Computed values

We ran LDA on In2AlGaP3As (No. 8) and found that its cell volume is 365.7 Å³, its number of atoms in the cell is 16 and its volume per atom is 22.85 Å³.
When MgLu2O4 (No. 74) is calculated with r2SCAN+D3(BJ)-ATM, the unit cell volume (Z = 4) is 367.8 Å³ and the volume per atom is 13.14 Å³.
We ran r²SCAN on CuPtO3 (Cmmm) and found that its cell volume is 217.2 Å³ and its number of formula units Z is 4.
We ran r²SCAN on Sc2SrSnO6 (No. 146) and found that its unit cell volume (hexagonal axes) is 387.0 Å³ and its number of formula units Z is 3.